{"formula": "wurtzite ZnTe", "sg": "P6_3mc", "case": "point defect Te_Zn", "xc": "r2SCAN+rVV10 with HSE06 band edges", "(+2/+1) defect level above the top of the valence band [eV]": 0.07, "(+2/+1) defect level below the bottom of the conduction band [eV]": 2.27, "(+1/0) defect level above the top of the valence band [eV]": 0.46, "(+1/0) defect level below the bottom of the conduction band [eV]": 1.88, "(0/-1) defect level above the top of the valence band [eV]": 1.45, "(0/-1) defect level below the bottom of the conduction band [eV]": 0.89}
{"formula": "monoclinic Bi2Si2O7", "sg": "C2/m", "case": "point defect Va_Si", "xc": "DFT-HSE06", "(+1/-1) defect level above the top of the valence band [eV]": 0.69, "(+1/-1) defect level below the bottom of the conduction band [eV]": 2.79, "(-1/-2) defect level above the top of the valence band [eV]": 1.20, "(-1/-2) defect level below the bottom of the conduction band [eV]": 2.28, "(-2/-4) defect level above the top of the valence band [eV]": 1.64, "(-2/-4) defect level below the bottom of the conduction band [eV]": 1.85}
{"formula": "hafnon (HfSiO4)", "case": "Al_Si–N_O center", "xc": "DFT-r2SCAN", "(-1/-2) defect level above the top of the valence band [eV]": 2.54}
{"formula": "Sr3Si2As4", "sg": "C2/c", "case": "C on As's site, site 8f at 0.25 0.2 0.28", "xc": "DFT-HSE06", "remark": "further charges may be stable", "(0/-1) defect level above the top of the valence band [eV]": 0.42, "(0/-1) defect level below the bottom of the conduction band [eV]": 1.07}
{"formula": "rhombohedral CdMgO2", "sg": "R3m", "case": "point defect H_i", "xc": "DFT-HSE06", "(+1/0) defect level above the top of the valence band [eV]": 2.11, "(+1/0) defect level below the bottom of the conduction band [eV]": 0.06}
{"formula": "orthorhombic Si2CN4", "sg": "Aea2", "case": "point defect In_C", "xc": "r2SCAN with HSE06 band edges", "remark": "further charges may be stable", "(0/-1) defect level above the top of the valence band [eV]": 2.33, "(0/-1) defect level below the bottom of the conduction band [eV]": 3.44}
{"formula": "monoclinic CaTe2O5", "sg": "P2_1/c", "case": "point defect Te_i", "xc": "r2SCAN with HSE06 band edges", "(+4/+2) defect level above the top of the valence band [eV]": 1.29, "(+4/+2) defect level below the bottom of the conduction band [eV]": 3.43, "(+2/0) defect level above the top of the valence band [eV]": 2.16, "(+2/0) defect level below the bottom of the conduction band [eV]": 2.56, "(0/-1) defect level above the top of the valence band [eV]": 2.75, "(0/-1) defect level below the bottom of the conduction band [eV]": 1.96}
{"formula": "Ti3Sn7O20", "sg": "Cmmm", "case": "Al on Ti's site, site 2a at 0 0 0", "xc": "r2SCAN with HSE06 band edges", "remark": "further charges may be stable", "(0/-1) defect level above the top of the valence band [eV]": 0.85, "(0/-1) defect level below the bottom of the conduction band [eV]": 2.85}